## SnReS3Se (space group P3m1)
rVV10 results
remark: another spin order may be lower
magnetic moment: 0.87 μB per formula unit

## CsScReIr4Ge2 (space group P4/mmm)
r2SCAN results
magnetic moment: 0.00 μB per formula unit